Calculated properties

r2SCAN meta-GGA predicts that YAlO3 (Pnma) (+1% biaxial strain in the (001) plane) has a directionally averaged hole effective mass (harmonic mean) of 1.192 m₀, an energy relative to the unstrained structure of 2.168 meV per atom and a half-trace of the in-plane stress tensor (compression negative) of 3.662 GPa.
r2SCAN meta-GGA gives Li4CuBr5 (R3m) (+2% uniaxial strain along [11-20], other dimensions held) a directionally averaged hole effective mass (harmonic mean) of 1.342 m₀, an energy relative to the unstrained structure of 1.080 meV per atom and a σ (uniaxial, tension positive) of 0.825 GPa.